First-principles data

r²SCAN with HSE06 band edges run on monoclinic Ca2PtSnO6 [P21/c, monoclinic], La replacing Ca (remark: further charges may be stable) finished: trap level E_t − E_v (+1/0) = 2.26 eV, trap depth E_c − E_t (+1/0) = 0.49 eV